Calculated properties

At the r2SCAN+rVV10 level, Br7Tl3Zr (space group Cm) shows a Tl 6s electron count per atom (filled states) of 1.9, a mean energy of the filled thallium 6s states measured from the valence band edge of -3.53 eV, a Tl 6p electron count per atom (filled states) of 0.8, a Zr 4d electron count per atom (filled states) of 2.5, a Br 4p electron count per atom (filled states) of 5.3 and a mean energy of the filled bromine 4p states measured from the valence band edge of -1.88 eV.
According to SOGGA11, manganese substituting for iron (site 3 of 4) in Fe13Si3 (space group Pm-3m) (1/26 substitution) has an average DOS within approximately ±0.4 eV of the Fermi level of 1.071 states/eV per atom, a spin polarization near the Fermi level of 33.98 %, a net spin magnetic moment per cell of 39.62 μ_B and a maximum atom-resolved spin moment of 2.338 μ_B.
According to r2SCAN with HSE06 band edges, Nb on W's site in SrWO4 (space group P4/nbm) has a zero-phonon line for electron capture in charge state 0 of 3.86 eV, a relaxation energy for electron capture in charge state 0 of 1.18 eV, a ⟨ħω⟩ (e⁻ capture, initial q = 0) of 59 meV, a lower limit on the Huang–Rhys factor for electron capture by a center of charge 0 of 19.9 and a photoluminescence peak energy for radiative recombination of a conduction-band electron with the defect in charge state 0 of 2.68 eV.
At the r²SCAN level, AlScZr2 (space group I4/mmm) shows an unscreened Drude plasma energy of 3.68 eV, a lowest principal unscreened plasma frequency of 2.98 eV, a ħω of the lowest plasmon of 15.57 eV, a LSPR quality factor −ε′/ε″ (λ = 633 nm) of 0.13, a solar absorptance αs (opaque) of 39 % and a visible transmittance T_vis at a film thickness of 10 nm of 20 %.
According to HSE06, AlGaSb2 (space group P-4m2) has a computed Eg^dir of 1.22 eV and a computed energy gap including spin-orbit interaction of 0.84 eV.
According to r²SCAN, Ge4KPt4 (space group I422) has a K 3p electron count per atom (filled states) of 6.0, a K 3p-band center vs. EF (occupied states) of -14.61 eV, a Pt 5d electron count per atom (filled states) of 9.0, a Pt 5d-band center vs. EF (occupied states) of -3.83 eV, a Ge 4s electron count per atom (filled states) of 1.5 and a Ge 4s-band center vs. EF (occupied states) of -9.40 eV.
According to r²SCAN, Be13Zr (space group Fm-3c) has a reflectance at 450 nm of 48 %, a reflectance at 550 nm of 48 %, a reflectance at 633 nm of 45 % and a reflectance at 650 nm of 44 %.
According to r²SCAN, As6BaCo10 (space group Pnma) has a bulk resistivity times mean free path along the axis where the product is largest of 102 ×10⁻¹⁶ Ω m².
According to PET-OMat-S (machine-learned potential), CN2VZr2 (space group Cm) has a mean atomic volume of 11.6 Å^3/atom.
At the HSE06 level, C6H9CdCl2N3S (space group P-1) shows a computed electronic band gap of 4.21 eV.
According to r²SCAN, CaF8Li2Rh (space group Cmmm) has a m*_DOS (electrons) of 28 m_e, an effective density of states for electrons at T = 300 K of 3.7e+21 cm⁻³, a spacing of the two lowest conduction bands in the spin channel of the CBM of 1.89 eV, an effective mass of holes of 24 m_e, a valence band DOS mass of 13 m_e and a NV (300 K) of 1.2e+21 cm⁻³.
At the optB88-vdW level, Ag5In (space group P-62m) shows a computed electronic band gap of 0.00 eV.
At the r2SCAN+U level, Sc2CrVO6 (space group R3) shows an upper limit of the phonon spectrum of 698 cm^-1, a frequency of the highest longitudinal optical (LO) mode at the Γ point of 692 cm^-1, a mean vibrational frequency of 383 cm^-1, a Debye temperature from the mean phonon frequency of 734 K, a maximum phonon gap width Δω_max of 19 cm^-1 and an E_ZPE of 71.2 meV per atom.
At the r²SCAN level, Al3Ir4Ta (space group P4/mmm) shows an Ir–Al nearest-neighbor distance of 2.57 Å and a Ta–Ir nearest-neighbor distance of 2.82 Å.
According to PBEsol+DMFT at 600 K with a fixed double counting, paramagnetic, MnTa (space group Pm-3m) has a DMFT bandgap Eg in the PM phase of 0.0 eV, a DFT+DMFT mass enhancement factor of 1.17, a γ per formula unit (DMFT) of 1.3 mJ/(mol K²), a largest DMFT instantaneous on-site magnetic moment (z component) of 1.75 μ_B and a largest long-lived local moment along one axis in paramagnetic DMFT of 0.06 μ_B.
According to r2SCAN with HSE06 band edges, the aluminum vacancy in Al7N8Sc (space group Cm) (Wyckoff position 2a at (0.51, 0, 0.01), chemical potentials most favourable to the defect) (remark: further charges may be stable) has a ΔEf(q = -3) with the Fermi energy at the VBM of 14.33 eV.
According to HSE12, GaIrScTi (space group P4mm) has a computed electronic band gap of 0.00 eV.
According to r²SCAN, Sc2Cu2Ga3 (space group Cmcm) has a first-neighbor distance r(Ga–Ga) of 2.40 Å, a Cu–Ga nearest-neighbor distance of 2.41 Å and a Sc–Ga nearest-neighbor distance of 2.85 Å.
At the r2SCAN+rVV10 with HSE06 band edges level, cubic CaS(100) covered by tetragonal Cu2CdSiTe4(001) shows a band offset VBM(Cu2CdSiTe4) − VBM(CaS) of 1.43 eV and a band offset CBM(Cu2CdSiTe4) − CBM(CaS) of -0.824 eV.
According to r²SCAN, Sr2UO5 (space group P21/c) has an average volume of strontium atoms by Bader partitioning of 17.4 Å3, an average volume of uranium atoms by Bader partitioning of 14.4 Å3 and an average volume of oxygen atoms by Bader partitioning of 16.2 Å3.
According to r²SCAN, CrH4K (space group P-1) has a distance to the convex hull of 9 meV per atom, a crystal binding energy relative to isolated atoms of 2.46 eV atom⁻¹ and a density ρ of 2.03 g/cm³.
At the r²SCAN level, AgCoInLa2 (space group P4/mmm) shows a mean net atomic charge of La from Bader analysis of 1.19 e, a mean net atomic charge of Co from Bader analysis of -1.00 e, a mean net atomic charge of Ag from Bader analysis of -1.10 e and a mean net atomic charge of In from Bader analysis of -0.28 e.
According to r²SCAN, InO3Y (space group P6_3cm) has an EFG tensor eigenvalue Vzz for In of -12.9 ×10²¹ V/m², an EFG asymmetry (In) of 0.04, an absolute value of the nuclear quadrupole coupling constant of indium of 241 MHz and a highest In NQR frequency of 40.2 MHz.
At the PET-OMAD-S (machine-learned potential) level, Rb3K2HgSb2 (space group R-3m) (remark: without LO-TO splitting) shows a highest phonon wavenumber at q = 0 (without LO–TO splitting) of 149 cm^-1.
At the r2SCAN + spin-orbit coupling level, CrGa2Ir (space group Fm-3m) shows a magnetization due to electron spin of 0.69 T.
According to HISS, HgLi2Se4Si (space group Ama2) (remark: doubtful: it includes the strain energy of another functional's geometry) has an energy difference ΔE with respect to the I-42m ordered configuration of 0.944 meV per atom.
According to GGA-PBEsol, InAu2Sb (space group P4/mmm) (+1% uniaxial strain along [100]) (remark: doubtful: the k-mesh, or the interpolation on it, may be too coarse) has an energy relative to the unstrained structure of 0.313 meV per atom and a uniaxial stress (+ tensile, − compressive) of 0.257 GPa.
According to r²SCAN, SrZn3 (space group Cmcm) has a color coordinate L* of 78, a redness (a*) of 2, a b* value of -1 and a CIELAB chroma C* of 3.
At the r2SCAN+rVV10 and r2SCAN level, CN2Pb (space group Pnma) shows an electron–LO-phonon coupling constant αe of 2.16, a stabilisation energy of the electron polaron of 84 meV, an electron polaron mass of 0.79 m_e and an average LO phonon energy of 38 meV.
According to r²SCAN, Pb3Pd5 (space group C2/c) has a N(EF) with SOC of 0.55 per eV per atom.
At the LDA level, HgS2Sn (space group R-3m) (remark: doubtful: it relaxed to a cell whose proportions differ from the given one's by over 8%) shows a softest optical mode frequency at q = 0 (negative if unstable) of 27.94 cm^-1.
At the r²SCAN level, CrRhPt (space group C2/m) shows a bulk resistivity times mean free path along the axis where the product is largest of 18.4 ×10⁻¹⁶ Ω m².